## WFe2 [P63/mmc], (11-21) surface
r2SCAN results
specific surface energy: 3.0 J/m^2

## Sr2Ag2BiAs [No. 59], (0 1 1) face
r2SCAN+rVV10 results
specific surface energy: 0.8 J/m^2